Simulation summary

Tl4MnRu3O14 [R-3m, No. 166]
functional: r2SCAN
total spin moment: 3.00 μB per formula unit

Y2CoGaC [P4/mmm, No. 123]
functional: r2SCAN
magnetic moment: 0.00 μB/formula unit

GaAlSe2 [P-6m2, No. 187]
functional: r²SCAN+rVV10
magnetic moment: 0.00 μB/formula unit

Cu2ZnMn(AsO4)2 [C2/m, No. 12]
functional: HSEsol
total magnetic moment: 0.00 μB per formula unit

Mg3Ta4O12F2 [P21/c, No. 14]
functional: r2SCAN
net magnetic moment: 0.00 μB/formula unit

RbPt4Tl [Cm, No. 8]
functional: LDA
total spin moment: 0.00 μB/formula unit

Cu8MgCd15In7BS32 [P1, No. 1]
functional: r²SCANh
net magnetic moment: 0.00 μB per formula unit

SrHg2In [Cmcm, No. 63]
functional: r²SCAN+rVV10
magnetic moment: 0.00 μB per formula unit

KAgTe [I4/mmm]
functional: PBE
net moment per formula unit: 0.00 μB

LaFe2SiC [Cmcm, No. 63]
functional: r2SCAN
total magnetic moment: 0.00 μB/formula unit

SrMnSbAs [Imm2, No. 44]
functional: r²SCAN+rVV10
net moment m per formula unit: 0.00 Bohr magnetons

NaBeAs [P63/mmc, No. 194]
functional: r²SCAN+rVV10
net magnetic moment: 0.00 μB/formula unit

YGeSbO6 [Cm, No. 8]
functional: HSE06
total spin moment per formula unit: 0.00 μB

cerium disilicide [I41/amd, No. 141]
functional: BEEF-vdW
remark: the magnetic order is undecided
total magnetic moment: 0.6 μB per formula unit

NiOsO3(OH) [Cc, No. 9]
functional: r²SCAN+U
magnetic moment: 0.00 μB/formula unit

Ag16ZnGa8Al7Te32 [I-4, No. 82]
functional: r²SCAN+rVV10
net magnetic moment: 0.00 μB per formula unit

TiTaMo [I4mm, No. 107]
functional: r2SCAN
magnetic moment: 0.00 μB/formula unit

Fe2Rh5Pd [I4/mmm, No. 139]
functional: r2SCAN
magnetic moment: 0.00 μB per formula unit

FeSc2O4(OH) [Cc, No. 9]
functional: r2SCAN
total magnetic moment: 0.00 μB per formula unit

C26H20MnN10O4S2 [P-1, No. 2]
functional: r²SCAN+rVV10
net moment per formula unit: 5.00 μB

La2Pd11Ga3Th4O10 [P4mm]
functional: r2SCAN
magnetic moment: 0.00 μB per formula unit

Li2GeSiO5 [P1, No. 1]
functional: r²SCAN+rVV10
total spin moment: 0.00 μB per formula unit

La3GaO6 [R-3, No. 148]
functional: HSE06
total spin moment: 0.00 μB per formula unit

CsSmS2 [R-3m, No. 166]
functional: r2SCAN
remark: other calculations of this phase find no net moment
magnetic moment per formula unit: 5.0 μB